Calculated properties

rhombohedral MgSrPdAg (space group R3m) was studied in hybrid DFT (HSE06), where its theoretical band gap equals 0.00 eV.
orthorhombic C₂Si₃ (space group Imma) (pressure: 4.5 GPa) was studied in DFT (PBEsol), where its theoretical band gap equals 0.00 eV.
Within HISS, cubic SrAuP(001) (space group P2₁3) (13.1 Å slab) is found to have a theoretical band gap of 0.68 eV.
Within DFT (r2SCAN), orthorhombic Ti₂Pd₃ (space group Cmcm) is found to have a theoretical band gap of 0.00 eV.
Within hybrid DFT (HSE06), tetragonal Cd₃TeSe₂ (space group I4̄m2) is found to have a theoretical band gap of 1.36 eV.
monoclinic Hg₂Zn₃S₄Se(010) (space group Cm) (3.9 Å slab) was studied in DFT (PBEsol), where its theoretical band gap equals 1.94 eV.
tetragonal Hf₂Ru₃Ga (space group P4/mmm) was studied in DFT (r2SCAN), where its theoretical band gap equals 0.00 eV.
Within DFT (r2SCAN), tetragonal CuZnRhF₆ (space group P4₂nm) is found to have a theoretical band gap of 0.48 eV.
trigonal InAl₅As₃P₃ (space group P3m1) was studied in r2SCAN+D3(BJ), where its theoretical band gap equals 0.95 eV.
CaPd2Pb (space group Immm) was studied in optB88-vdW, where its theoretical band gap equals 0.00 eV.
tetragonal ScCoPt₅Sn (space group P4/mmm) was studied in DFT (r2SCAN), where its theoretical band gap equals 0.00 eV.
Within hybrid DFT (HSE06), rhombohedral Mg₂FeNbO₆ (space group R3) is found to have a theoretical band gap of 3.93 eV.
Within DFT (r2SCAN), monoclinic Li₇SbAs₄ (space group C2/c) is found to have a theoretical band gap of 0.99 eV.
Within DFT (LDA), rhombohedral Ge₃Si₅ (space group R3m) (+0.8% axial strain in the [0001] direction) is found to have a theoretical band gap of 0.33 eV.
Within DFT (LDA), monoclinic LiSnBr₃ (space group P2₁/m) (sheared by +2.25% between the [100] and [010] axes) is found to have a theoretical band gap of 2.33 eV.
rhombohedral RbRa₂Ni₂F₉ (space group R3m) was studied in hybrid DFT (HSE06), where its theoretical band gap equals 6.37 eV.
CsGaSe₂-mC64 (space group C2/c) was studied in r2SCAN+rVV10, where its theoretical band gap equals 2.43 eV.
Within DFT (r2SCAN), tetragonal FePd₉Sn₂ (space group P4/mmm) is found to have a theoretical band gap of 0.00 eV.
Within DFT (LDA), ZrIrAgIn (space group F-43m) is found to have a theoretical band gap of 0.00 eV.
tetragonal Mn₂RuGa (space group P4/mmm) (at the lattice parameters of Mn₂FeGa) was studied in DFT (PBEsol), where its theoretical band gap equals 0.00 eV.
Within PBEsol+SOC, rhombohedral Ca₂Cu₃Sb (space group R3̄m) is found to have a theoretical band gap of 0.00 eV.
orthorhombic SrAgScSe₃ (space group Pnma) was studied in hybrid DFT (HSE06), where its theoretical band gap equals 1.70 eV.
orthorhombic Ba₄As (space group Fdd2) was studied in r2SCAN+rVV10, where its theoretical band gap equals 0.00 eV.
Within r2SCAN+rVV10, monoclinic InSnTe₃ (space group C2/m) is found to have a theoretical band gap of 0.00 eV.